Simulation summary

Compound & Space group & Functional & Remark & Result \\
\hline
Co$_{2}$GaF$_{7}$ & P-1 & r2SCAN+U & the magnetic order is undecided & total spin moment 3.0 μB per formula unit \\
La$_{2}$O$_{3}$ (lanthanum sesquioxide) & P6$_{3}$mc & r2SCAN & - & total spin moment per formula unit 0.00 μB \\
Er$_{2}$Co$_{3}$Al$_{9}$ & Cmcm & r2SCAN & 4f moments left out & total spin moment per formula unit 0.00 μB \\
Ca2MgPd3 & R-3m & r2SCAN & - & total magnetic moment 0.00 μB per formula unit \\
Sr$_{2}$Ag$_{2}$I & P-6m2 & r2SCAN & - & total magnetic moment 0.00 μB/formula unit \\
Co8Fe3Ru3Ni2 & Fmm2 & HSE12s & another spin order may be lower & magnetic moment 32.23 μB per formula unit \\
LaYO$_{2}$Cl$_{2}$ & Pmma & r2SCAN & - & magnetic moment 0.00 μB per formula unit \\
Sc3Ru2GaGe2 & Cmcm & r2SCAN & - & total magnetic moment 0.00 μB/formula unit \\
Eu$_{9}$MgB$_{20}$O$_{41}$S$_{2}$ & P6$_{3}$/m & LDA & - & magnetic moment 57.00 μB/formula unit \\
YNbSi & P4/nmm & r2SCAN & - & total spin moment per formula unit 0.67 μB \\
MoNbAl6 & C2/m & AM05 & - & total magnetic moment 0.37 μB per formula unit \\
As3O4F & P1 & r2SCAN+rVV10 & - & net magnetisation 0.00 μB per formula unit \\